MnCrVS4 (Cm) by r2SCAN -> main component V_zz of the EFG tensor at Mn 1.95 ×10²¹ V/m², Mn-site field-gradient asymmetry parameter 0.64, abs(C_Q) for Mn 15.6 MHz, highest Mn NQR frequency 4.37 MHz, main component V_zz of the EFG tensor at Cr 2.00 ×10²¹ V/m², Cr-site field-gradient asymmetry parameter 0.41
Ag3AlSn (P21/m) by r2SCAN -> main component V_zz of the EFG tensor at Al 1.97 ×10²¹ V/m², Al-site field-gradient asymmetry parameter 0.98, abs(C_Q) for Al 6.99 MHz, highest Al NQR frequency 1.86 MHz, main component V_zz of the EFG tensor at Sn -8.04 ×10²¹ V/m², Sn-site field-gradient asymmetry parameter 0.73
Ni2ZnK3F9 (P4/mmm, tetragonal) by r2SCAN+U -> main component V_zz of the EFG tensor at Zn 0.82 ×10²¹ V/m², Zn-site field-gradient asymmetry parameter 0.00, abs(C_Q) for Zn 2.43 MHz, highest Zn NQR frequency 0.728 MHz, main component V_zz of the EFG tensor at Ni -0.40 ×10²¹ V/m², Ni-site field-gradient asymmetry parameter 0.00
K2La(NO3)5·2H2O (Fdd2) by r2SCAN -> main component V_zz of the EFG tensor at K 0.96 ×10²¹ V/m², K-site field-gradient asymmetry parameter 0.72, abs(C_Q) for K 1.40 MHz, highest K NQR frequency 0.759 MHz, main component V_zz of the EFG tensor at La 2.16 ×10²¹ V/m², La-site field-gradient asymmetry parameter 0.57
CrTlBr2F (P4/mmm, tetragonal) by r2SCAN+U+rVV10 -> main component V_zz of the EFG tensor at Tl 0.51 ×10²¹ V/m², Tl-site field-gradient asymmetry parameter 0.00, main component V_zz of the EFG tensor at Cr 4.62 ×10²¹ V/m², Cr-site field-gradient asymmetry parameter 0.00, abs(C_Q) for Cr 16.8 MHz, highest Cr NQR frequency 8.38 MHz
MgSc2H2 (I4/mmm, tetragonal) by r2SCAN -> main component V_zz of the EFG tensor at Sc 0.19 ×10²¹ V/m², Sc-site field-gradient asymmetry parameter 0.00, abs(C_Q) for Sc 1.03 MHz, highest Sc NQR frequency 0.221 MHz, main component V_zz of the EFG tensor at Mg 0.32 ×10²¹ V/m², Mg-site field-gradient asymmetry parameter 0.00
ErCo(CN)6 (P63/mmc) by r2SCAN -> main component V_zz of the EFG tensor at Co -0.184 ×10²¹ V/m², Co-site field-gradient asymmetry parameter 0.00, abs(C_Q) for Co 1.87 MHz, highest Co NQR frequency 0.400 MHz, main component V_zz of the EFG tensor at C -5.65 ×10²¹ V/m², C-site field-gradient asymmetry parameter 0.06
Ga8Co4Sr (I4/mmm, tetragonal) by r2SCAN -> main component V_zz of the EFG tensor at Sr 4.72 ×10²¹ V/m², Sr-site field-gradient asymmetry parameter 0.00, abs(C_Q) for Sr 34.8 MHz, highest Sr NQR frequency 5.81 MHz, main component V_zz of the EFG tensor at Co 1.77 ×10²¹ V/m², Co-site field-gradient asymmetry parameter 0.51